Computed values

At the r²SCAN+rVV10 level, InNa$_{2}$SbSe$_{4}$ (space group P2/m) shows a V$_{zz}$ at the In nucleus of -0.71 ×10²¹ V/m², an electric field gradient asymmetry η at the indium nucleus of 0.40, an In quadrupolar coupling constant C$_{Q}$ (absolute value) of 13.2 MHz, a highest pure quadrupole resonance frequency of indium of 2.17 MHz, a V$_{zz}$ at the Sb nucleus of 1.17 ×10²¹ V/m² and an electric field gradient asymmetry η at the antimony nucleus of 0.44.
According to r²SCAN, V5Mo7 (space group C2/m) has an elastic stiffness constant C$_{46}$ of 0.5 GPa.
According to r²SCAN, the Mg-Zn-Al compound MgZn$_{3}$Al$_{12}$ (space group P4/mmm) has an ε$_{2}$ at 3 eV excluding the intraband (Drude) term of 7.5 and an ε$_{2}$ at 5 eV excluding the intraband (Drude) term of 1.4.
At the PBEsol level, La$_{2}$PdGe (lanthanum palladium germanide) (space group Amm2) shows a minimum optical phonon frequency ω$_{min}$ at the Γ point (imaginary modes negative) of 74.35 cm-1.
According to r²SCAN, BaRuIrO6 (space group P312) has a distance between the nearest ruthenium and oxygen atoms of 1.94 Å, a distance between the nearest iridium and oxygen atoms of 1.96 Å and a distance between the nearest barium and oxygen atoms of 2.69 Å.
According to r²SCAN, CaIn2Ge (space group P4/mmm) has a bulk modulus K of 50 GPa.
According to HSE06, Cs$_{2}$GeLi$_{2}$O$_{4}$ (space group P$\bar{1}$) has an electronic contribution to the dielectric constant of 2.89, a refractive index (RI) of 1.70, an optical birefringence of 0.026, a below-bandgap Fresnel reflectance of 0.067 and an α$_{el}$ of 13.9 Å³ per formula unit.
According to r²SCAN + spin-orbit coupling, holes in Sr-Bi compound Sr$_{2}$Bi$_{3}$ (space group Pnna) (remark: The undoped crystal's own electrons and holes change the coefficient by 10 μV/K or more up to 10²¹ per cm³ at 300 K, up to 10²¹ at 600 K and up to 10²¹ at 900 K, and the second set's often at heavier doping and lower temperature too. Those values, of which some even have their sign reversed, hang on the overlap, and on giving electrons and holes the same relaxation time. r2SCAN can close a real gap. HSE06 gives these bands no gap) has a 600 K Seebeck coefficient when doped to 1e+18 carriers per cubic centimeter of -14 μV K⁻¹, a 600 K Seebeck coefficient when doped to 1e+19 carriers per cubic centimeter of -14 μV K⁻¹, a 600 K Seebeck coefficient when doped to 1e+20 carriers per cubic centimeter of -14 μV K⁻¹ and a 600 K Seebeck coefficient when doped to 1e+21 carriers per cubic centimeter of -13 μV K⁻¹.
According to r²SCAN, TaS2 on GaN(0001) has an areal energy density of the interface of 0.85 J m-2.
At the HSE06 level, Hf$_{2}$Cr$_{3}$Si (hafnium chromium silicide) (space group P6$_{3}$/mmc) shows a computed band gap of 0.00 eV.
According to HSE06 + spin-orbit coupling, free carriers (electrons) in LuAgSi (lutetium silver silicide) (space group P$\bar{6}$2m) has a 900 K Seebeck coefficient when doped to 1e+18 carriers per cubic centimeter of -10 μV K⁻¹, a 900 K Seebeck coefficient when doped to 1e+19 carriers per cubic centimeter of -10 μV K⁻¹, a 900 K Seebeck coefficient when doped to 1e+20 carriers per cubic centimeter of -15 μV K⁻¹ and a 900 K Seebeck coefficient when doped to 1e+21 carriers per cubic centimeter of -33 μV K⁻¹.
At the r²SCAN level, a neutral O monovacancy in Bi$_{5}$Ir$_{2}$O$_{12}$ (bismuth iridium oxide) (space group C2/m) (O-rich chemical potentials, position 8j, (x, y, z) = (0.15, 0.25, 0.08)) shows a formation energy before relaxation of 2.78 eV and a ΔM$_{tot}$ of 0.5 μ_B.
At the r²SCAN+rVV10 level, Fm-3m NbN(100) on Fm-3m Mg2Si(111) (remark: this method failed a lab check: work of separation) shows a work of interfacial separation of 0.979 J m-2.
According to DD-RSH-CAM, a N monovacancy in SrMg$_{2}$N$_{2}$ (strontium magnesium nitride) (space group P$\bar{3}$m1) (remark: further charges may be stable) has a (2+/3+) defect level above the top of the valence band of 0.53 eV, a (2+/3+) defect level below the bottom of the conduction band of 2.79 eV, a (+/2+) defect level above the top of the valence band of 1.37 eV, a (+/2+) defect level below the bottom of the conduction band of 1.96 eV, a (0/+) defect level above the top of the valence band of 3.32 eV and a (0/+) defect level below the bottom of the conduction band of 0.01 eV.
According to r²SCAN shifted to the HSE06 gap, Li$_{2}$AcPuO$_{6}$ (lithium actinium plutonium oxide) (space group R$\bar{3}$) has a RI at 589 nm (polarization ⊥ c) of 2.22 and a refractive index n$_{c}$ at 589 nm of 2.23.
According to r²SCAN + spin-orbit coupling, free carriers (electrons) in G-type lanthanum disilicate (remark: The electrons are so heavy that they may hop rather than move in bands, which the calculation assumes) has a 600 K Seebeck coefficient when doped to 1e+18 carriers per cubic centimeter of -828 μV K⁻¹, a 600 K Seebeck coefficient when doped to 1e+19 carriers per cubic centimeter of -630 μV K⁻¹, a 600 K Seebeck coefficient when doped to 1e+20 carriers per cubic centimeter of -431 μV K⁻¹ and a 600 K Seebeck coefficient when doped to 1e+21 carriers per cubic centimeter of -233 μV K⁻¹.
At the r²SCAN level, M-gadolinium niobate shows an rms displacement of O along the a axis at 298 K of 0.087 Å, an rms displacement u$_{rms}$ of O along [010] at T = 298 K of 0.083 Å and an rms displacement of O along c at 298 K of 0.086 Å.
According to r²SCAN+rVV10, Cu (110) with a ZrTe$_{5}$ (010) overlayer, lattice match 2 has a work of interfacial separation of 1.00 J m-2, a shortest film–substrate distance of 2.39 Å and a Φ(film) − Φ(substrate) of 0.229 eV.
According to r²SCAN, from the Fermi surface, CsNiCuP2 (space group P4/nmm) has a ⟨ω$_{p}$⟩ of 4.35 eV.
According to EAM (force field), the Fe-Pd compound Fe$_{2}$Pd (space group Cmmm) has a minimum optical phonon frequency ω$_{min}$ at the Γ point (imaginary modes negative) of 127.8 cm-1.
At the r²SCAN with HSE06 band edges level, N-site C in ScWN$_{3}$ (scandium tungsten nitride) (space group P2$_{1}$/m) (2e site (0.63, 0.25, 0.11)) (remark: further charges may be stable) shows a no-phonon line energy for electron trapping by the defect in charge state 0 of 1.59 eV, a reorganization energy for electron capture by the q = 0 defect of 0.37 eV, an average vibrational quantum for electron capture by a centre of charge 0 of 66 meV and a PL band maximum ħω_max for radiative capture of a CBM electron in charge state 0 of 1.22 eV.
At the r²SCAN and r²SCAN+rVV10 level, Na4SnSe4 (space group P-421c) (remark: signs depend on the cell's orientation) shows an optical-phonon contribution to the Pockels tensor element r$_{41}$ of -0.20 pm/V and an optical-phonon contribution to the Pockels tensor element r$_{63}$ of 0.29 pm/V.
According to r²SCAN, Ca3CrN4 (space group Pnma) has an electron band mass of 1.90 m0.
At the r²SCAN level, the Mg-Rh-Zn compound MgRh$_{6}$Zn (space group C2/m) shows a Zn quadrupolar coupling constant C$_{Q}$ (absolute value) of 1.59 MHz and a highest pure quadrupole resonance frequency of zinc of 0.470 MHz.
At the PBEsol level, the (100) surface of TaNbWSi6 (space group Fmm2) (4.6 Å film) shows a surface energy of 2.25 J m-2.
According to r²SCAN, MnCoIrSi (space group F-43m) (remark: without LO-TO splitting) has an ω$_{max}$(Γ) of 287 cm-1.
According to r²SCAN, LaIn (space group Cmcm) has an orbital-resolved DOS at E$_{F}$ for La 5d (eV⁻¹ per La atom) of 1.17, an orbital-resolved DOS at E$_{F}$ for La 4f (eV⁻¹ per La atom) of 0.050, an orbital-resolved DOS at E$_{F}$ for In 5s (eV⁻¹ per In atom) of 0.020 and an orbital-resolved DOS at E$_{F}$ for In 5p (eV⁻¹ per In atom) of 0.39.
According to HSE06 + spin-orbit coupling, free carriers (electrons) in strontium hexafluorogermanate (SrGeF$_{6}$) (space group Fm$\bar{3}$m) has a 900 K Seebeck coefficient when doped to 1e+18 carriers per cubic centimeter of -574 μV K⁻¹, a 900 K Seebeck coefficient when doped to 1e+19 carriers per cubic centimeter of -377 μV K⁻¹ and a 900 K Seebeck coefficient when doped to 1e+20 carriers per cubic centimeter of -189 μV K⁻¹.
According to r²SCAN, O$_{9}$P$_{3}$Sb (space group C222$_{1}$) has a mean atoms-in-molecules (AIM) basin volume for Sb of 16.3 Å³, a mean atoms-in-molecules (AIM) basin volume for P of 2.9 Å³ and a mean atoms-in-molecules (AIM) basin volume for O of 16.1 Å³.
At the r²SCAN level, the Ti-Nb-Cu-Au compound TiNbCuAu (space group P4mm) shows an ε$_{2}$ at 0.5 eV excluding the intraband (Drude) term of 45, an ε$_{2}$ at 0.75 eV excluding the intraband (Drude) term of 31, an ε$_{2}$ at 1 eV excluding the intraband (Drude) term of 26, an ε$_{2}$ at 1.25 eV excluding the intraband (Drude) term of 23, an ε$_{2}$ at 1.5 eV excluding the intraband (Drude) term of 26 and an ε$_{2}$ at 2 eV excluding the intraband (Drude) term of 32.
At the r²SCAN+rVV10 level, BaPt2BiSb (space group P21/m) shows a 450 nm reflectance of 37 %, a 550 nm reflectance of 44 %, a 633 nm reflectance of 52 % and a 650 nm reflectance of 53 %.
At the WC level, Ba$_{4}$IPTe$_{2}$ (space group I4/mmm) (remark: doubtful: it includes the strain energy of another functional's geometry) shows a heat of formation of -1.63 eV atom⁻¹.